Simulation summary

We ran r2SCAN meta-GGA on ordered Zr0.25Ti0.75MnFe (R3m) and found that its maximum magnetic moment on an individual atom is 2.78 Bohr magnetons, its saturation magnetic polarisation Js is 0.74 T and its unsigned degree of spin polarisation at EF is 6 %.

We ran r2SCAN+rVV10 on Ca(SeH)I (P63mc) and found that its mh (∥ ab) is 1.3 mₑ and its effective mass of holes in the c direction is 2.6 mₑ.

We ran AM05 on Pt2CuSi (P4/mmm) and found that its mean density of states in a window of roughly ±0.2 eV centred on EF is 0.360 states/eV per atom and its avg. Fermi velocity vF is 6.166 10⁵ m/s.

We ran r2SCAN+U on LiAg2MnCl6 (P1) and found that its Bader partial charge averaged over Li sites is 0.91 e, its Bader partial charge averaged over Ag sites is 0.73 e, its Bader partial charge averaged over Mn sites is 1.48 e and its Bader partial charge averaged over Cl sites is -0.64 e.